## TiWSi4 [Amm2]
vdW-DF-cx results
unit cell volume: 169.3 Å³
number of atoms in the cell: 12

## neodymium rhenium bromide NdReBr [R-3m]
rev-vdW-DF2 results
conventional cell volume (hexagonal axes): 505.6 Å³
number of atoms in the cell: 18

## silver oxide Ag8O7 [I-4m2]
DFT-r2SCAN results
unit cell volume (Z = 2): 450.3 Å³
volume per atom: 15.01 Å³

## ZrMgK2Se3S [Pm]
DFT-r2SCAN results
conventional cell volume: 203.6 Å³
number of formula units Z: 1
volume per atom: 25.45 Å³

## CmBS3 [Pna21]
DFT-r2SCAN results
unit cell volume (20 atoms): 399.0 Å³
volume per atom: 19.95 Å³

## cesium indium bismuth hydride CsInBiH [P3m1]
DFT-HSE06 results
cell volume: 135.4 Å³
number of atoms in the cell: 4

## Pt-Ag-Ni-Al compound PtAgNi2Al4 [Amm2]
DFT-r2SCAN results
unit-cell volume: 215.7 Å³
number of atoms in the cell: 16
volume per atom: 13.48 Å³

## Sc2InN3 [P-3m1]
BLYP results
unit cell volume (6 atoms): 75.08 Å³

## platinum tin germanide Pt8SnGe [C2/m]
DFT-PBEsol results
cell volume V: 335.6 Å³
number of formula units Z: 2

## La-Cu-Al compound La4CuAl [P21/m]
DFT-r2SCAN results
unit cell volume: 352.6 Å³
number of formula units Z: 2

## Hf-Rh-Pt compound HfRhPt4 [C2/m]
DFT-r2SCAN results
cell volume V: 187.8 Å³
number of atoms in the cell: 12

## ScInNP [R3m]
PET-MAD-S 1.6+D3(BJ) (machine-learned potential) results
cell volume V (hexagonal axes): 232.2 Å³
number of formula units Z: 3

## Ti2Y2O3S3 [P-4m2]
DFT-PBEsol results
unit-cell volume (Z = 1): 165.6 Å³

## Rh-Ga-In compound RhGa2In [I-4m2]
DFT-HSE06 results
volume of the unit cell: 132.2 Å³
number of formula units Z: 2

## Ti3Ru2In3 [P-62m]
DFT-PBEsol results
unit-cell volume: 137.6 Å³
number of atoms in the cell: 8

## lithium manganese iron sulfide LiMn3Fe2S6 [C2]
DFT-r2SCAN results
cell volume V (Z = 2): 486.5 Å³

## Al2In2AsSb3 [Pmm2]
MACE-MPA-0+D3(BJ) (machine-learned potential) results
conventional cell volume: 239.6 Å³
number of atoms in the cell: 8

## lithium copper fluoride Li6CuF12 [R-3]
DFT-r2SCAN results
unit-cell volume (hexagonal axes, Z = 3): 566.0 Å³
volume per atom: 9.930 Å³

## cesium palladium fluoride Cs2PdF6 [Fm-3m]
PET-OMat-S (machine-learned potential) results
unit cell volume (Z = 4): 784.0 Å³

## Co3Mo3Ge2Si2 [Pm]
PET-OMat-S (machine-learned potential) results
volume of the unit cell: 141.4 Å³
number of atoms in the cell: 10
volume per atom: 14.14 Å³

## ReFeAs [P-62m]
DFT-PBE results
unit cell volume: 118.7 Å³
number of atoms in the cell: 9

## HfAuIn [F-43m]
DFT-PBEsol results
unit cell volume (Z = 4): 261.0 Å³

## zirconium rhenium sulfide ZrReS4 [P-6m2]
rev-vdW-DF2 results
unit cell volume (Z = 1): 119.8 Å³
volume per atom: 19.97 Å³

## CoTeCl [C2/m]
r²SCAN+rVV10 results
cell volume V (Z = 4): 257.5 Å³

## InGaPBi [R3m]
DFT-r2SCAN results
conventional cell volume (hexagonal axes): 343.7 Å³
number of atoms in the cell: 12

## PdSn3 [Cmce]
DFT-PBE results
cell volume (Z = 8): 757.1 Å³

## ZnCdSeTe [R3m]
PET-OMat-S (machine-learned potential) results
conventional cell volume (hexagonal axes): 356.4 Å³
number of formula units Z: 3

## Hf2(O2)F6 [Cmmm]
r²SCAN+rVV10 results
cell volume V: 263.6 Å³
number of atoms in the cell: 20
volume per atom: 13.18 Å³

## rubidium silver arsenide RbAg2As [I41/amd]
DFT-r2SCAN results
unit-cell volume (16 atoms): 528.5 Å³

## BiSb3V4O16 [P2]
DFT-PBEsol results
volume of the unit cell: 310.6 Å³
number of atoms in the cell: 24

## NbN [Fm-3m]
revTPSS results
cell volume (8 atoms): 87.72 Å³

## SnGe4O9 [C2]
DFT-r2SCAN results
unit-cell volume: 358.4 Å³
number of formula units Z: 2